Simulation summary

[r²SCAN] U₂As₃Se (space group P4mm, tetragonal): density = 9.60 g/cm^3, energy above the convex hull of competing phases = 2 meV/atom, cohesive energy per atom = 4.77 eV per atom, total DOS at the Fermi energy = 0.60 per eV per atom
[r2SCAN+rVV10] CsCuBr₃ (space group C222₁, orthorhombic): density = 4.86 g/cm^3, energy above the convex hull of competing phases = 10 meV/atom, cohesive energy per atom = 2.96 eV per atom
[r²SCAN] BaGa2PH2 (space group C2/m): density = 4.53 g/cm^3, cohesive energy per atom = 3.14 eV per atom, total DOS at the Fermi energy = 0.107 per eV per atom
[r²SCAN] Ni2CoGa (space group I4/mmm): density = 9.11 g/cm^3, energy above the convex hull of competing phases = 66 meV/atom, cohesive energy per atom = 4.40 eV per atom, total DOS at the Fermi energy = 0.37 per eV per atom
[r²SCAN] HfPdAu (space group P4/nmm, tetragonal): density = 15.18 g/cm^3, cohesive energy per atom = 5.42 eV per atom, total DOS at the Fermi energy = 0.31 per eV per atom
[r2SCAN+D4] Bi2TeSe2 (space group R-3m): density = 7.47 g/cm^3, energy above the convex hull of competing phases = 4 meV/atom [experimental value: Bi2TeSe2 (tetradymite structure, R-3m): density = 7.94 g/cm³ (from X-ray cell)]
[r2SCAN+rVV10] CdP₂H₆I₂ (space group Cmc2₁, orthorhombic): density = 3.23 g/cm^3, energy above the convex hull of competing phases = 11 meV/atom, cohesive energy per atom = 2.53 eV per atom
[r2SCAN+rVV10] KTlBi2S4 (space group Imma): density = 6.18 g/cm^3, energy above the convex hull of competing phases = 18 meV/atom, cohesive energy per atom = 3.29 eV per atom
[r2SCAN+D4] WO₃ (space group R3c, rhombohedral): density = 7.31 g/cm^3, energy above the convex hull of competing phases = 11 meV/atom [experimental value: WO3 (P21/c): density = 7.16 g/cm³ (crystalline, approximate)]
[r2SCAN+U] PbMn(BO₃)₂ (space group R3̄, rhombohedral): density = 5.89 g/cm^3
[r2SCAN+rVV10] Sr₂Bi (space group I4/mmm, tetragonal): density = 5.49 g/cm^3, energy above the convex hull of competing phases = 25 meV/atom, cohesive energy per atom = 3.09 eV per atom, total DOS at the Fermi energy = 0.29 per eV per atom [experimental value: density = 5.75 g/cm³ (La2Sb type, X-ray diffraction)]
[r²SCAN] Mg₂PtSi (space group P6₃/mmc, hexagonal): density = 6.69 g/cm^3, cohesive energy per atom = 4.11 eV per atom, total DOS at the Fermi energy = 0.20 per eV per atom
[r²SCAN] hollandite RbCr₄O₈: density = 4.93 g/cm^3, energy above the convex hull of competing phases = 10 meV/atom, cohesive energy per atom = 5.14 eV per atom, total DOS at the Fermi energy = 0.23 per eV per atom
[r²SCAN] KCaPdSb (space group Pnma, orthorhombic): density = 4.50 g/cm^3, energy above the convex hull of competing phases = 88 meV/atom, cohesive energy per atom = 3.15 eV per atom
[GGA-PBE] LiLa2RuO6 (space group P21/c): density = 6.33 g/cm^3, energy above the convex hull of competing phases = -33 meV/atom, cohesive energy per atom = 6.00 eV per atom
[r²SCAN] Rb₂Cd(CO₃)₂ (space group R3̄m, rhombohedral): density = 4.26 g/cm^3, energy above the convex hull of competing phases = 9 meV/atom, cohesive energy per atom = 4.87 eV per atom
[r²SCAN] Sr7S2Br10 (space group Pm): density = 4.26 g/cm^3, cohesive energy per atom = 4.04 eV per atom
[r2SCAN+rVV10] Tl2SeO3 (space group P63): density = 7.42 g/cm^3, cohesive energy per atom = 3.55 eV per atom
[r²SCAN] VH₂BO₅ (space group Cc, monoclinic): density = 3.05 g/cm^3, energy above the convex hull of competing phases = 34 meV/atom, cohesive energy per atom = 5.30 eV per atom
[r2SCAN+U] Li₂Mn₃O₇ (space group C2/m, monoclinic): density = 4.13 g/cm^3
[r²SCAN] RbNaO (space group P4/nmm): density = 3.88 g/cm^3, energy above the convex hull of competing phases = -6 meV/atom, cohesive energy per atom = 2.77 eV per atom
[GGA-PBE] PbHfO₃ (space group R3̄c, rhombohedral): density = 10.10 g/cm^3, energy above the convex hull of competing phases = 18 meV/atom, cohesive energy per atom = 6.24 eV per atom
[r2SCAN+rVV10] Lu2MgSe4 (space group P2/m): density = 6.68 g/cm^3, energy above the convex hull of competing phases = 38 meV/atom, cohesive energy per atom = 5.00 eV per atom
[r2SCAN+rVV10] Lu2AgAuTe4 (space group P21): density = 8.30 g/cm^3, energy above the convex hull of competing phases = 53 meV/atom, cohesive energy per atom = 4.22 eV per atom
[r²SCAN] LiBa₂Au (space group P6₃/mmc, hexagonal): density = 4.95 g/cm^3, cohesive energy per atom = 2.69 eV per atom
[r²SCAN] CuZn₂GaSe₄ (space group Pmn2₁, orthorhombic): density = 5.40 g/cm^3, energy above the convex hull of competing phases = 10 meV/atom, cohesive energy per atom = 3.18 eV per atom
[r²SCAN] Cu2ZrSn (space group P63/mmc): density = 8.31 g/cm^3, energy above the convex hull of competing phases = 15 meV/atom, cohesive energy per atom = 4.48 eV per atom, total DOS at the Fermi energy = 0.17 per eV per atom
[r2SCAN+rVV10] RbOH (space group R3m, rhombohedral): density = 3.42 g/cm^3, energy above the convex hull of competing phases = 60 meV/atom, cohesive energy per atom = 3.40 eV per atom [experimental value: RbOH (P21/m): density = 3.203 g/cm³ (284 K)]
[r²SCAN] alpha-quartz SiO₂: density = 2.64 g/cm^3 [experimental value: density = 2.65 g/cm³ (β-quartz (low-temperature form, trigonal), 293 K)]
[rev-vdW-DF2] AsClF₆ (space group P1, triclinic): density = 2.74 g/cm^3
[GGA-PBE] TmLuAu₂ (space group Fm3̄m, cubic): density = 13.77 g/cm^3, energy above the convex hull of competing phases = 10 meV/atom, total DOS at the Fermi energy = 0.49 per eV per atom
[r2SCAN+U+rVV10] Cs2MnPdCl6 (space group P4/mmm): density = 4.17 g/cm^3, energy above the convex hull of competing phases = 15 meV/atom, total DOS at the Fermi energy = 0.08 per eV per atom